Task: estimate the r2SCAN result for MnIrCuGa (space group F-43m, cubic).
Answer: closest Ir–Ga contact distance 2.60 Å, closest Mn–Cu contact distance 2.60 Å and closest Mn–Ir contact distance 2.60 Å

Task: estimate the r2SCAN+rVV10 result for Tb4OsCl4 (space group C2/c, monoclinic).
Answer: closest Tb–Cl contact distance 2.81 Å and closest Tb–Os contact distance 2.87 Å

Task: estimate the r2SCAN+rVV10 result for Na3CeU2Se6 (space group C2/m, monoclinic).
Answer: closest U–Se contact distance 2.95 Å, closest Ce–Se contact distance 2.98 Å and closest Na–Se contact distance 3.02 Å

Q: What does r2SCAN give for ZrNbB4 (space group Immm, orthorhombic)?
A: The minimum B–B interatomic distance is 1.80 Å, the closest Nb–B contact distance is 2.49 Å and the closest Zr–B contact distance is 2.49 Å.

Task: estimate the r2SCAN result for BaMg9Rh2 (space group I4_1/amd, tetragonal).
Answer: closest Mg–Rh contact distance 2.78 Å, minimum Mg–Mg interatomic distance 2.90 Å and closest Ba–Mg contact distance 3.74 Å

Task: estimate the r2SCAN result for La3Cu2 (space group I4/mmm, tetragonal).
Answer: closest La–Cu contact distance 3.12 Å

Task: estimate the r2SCAN result for SmCoC2 (space group Cc, monoclinic).
Answer: minimum C–C interatomic distance 1.38 Å, closest Co–C contact distance 1.92 Å and closest Sm–C contact distance 2.67 Å

Q: What does r2SCAN+rVV10 give for Tl4Y3US8 (space group R-3m, rhombohedral)?
A: The closest Y–S contact distance is 2.75 Å, the closest U–S contact distance is 2.79 Å and the closest Tl–S contact distance is 3.20 Å.